DFT results

DFT-r2SCAN gives the (010) surface of Co5Ga (C2/m) (ending in half a plane of CoGa over 2 Co) an outward displacement of the outermost Co atoms relative to the slab centre of -0.22 Å and an outward displacement of the outermost Ga atoms relative to the slab centre of 0.00 Å.

r²SCAN+rVV10 gives the GaCuTeSe (010) surface (Cc, #9) (top layer GaTeSe, then Cu) an outward displacement of the outermost Se atoms relative to the slab centre of 0.32 Å, an outward displacement of the outermost Te atoms relative to the slab centre of 0.08 Å and an outward displacement of the outermost Ga atoms relative to the slab centre of -0.62 Å.

DFT-r2SCAN gives the (11-20) surface of V3S4 (P63/m) (ending in half a plane of S over V) an outward displacement of the outermost S atoms relative to the slab centre of 0.08 Å.

r²SCAN+rVV10 predicts that the (111) surface of Tl2PtCl6 (Fm-3m) (ending in TlCl3 over Pt) has an outward displacement of the outermost Cl atoms relative to the slab centre of 0.01 Å and an outward displacement of the outermost Tl atoms relative to the slab centre of -0.26 Å.

DFT-r2SCAN predicts that the (101) surface of BaSr2GaO4F (I4/mcm) (ending in half a plane of O2F over Sr) has an outward displacement of the outermost F atoms relative to the slab centre of -0.18 Å and an outward displacement of the outermost O atoms relative to the slab centre of -0.39 Å.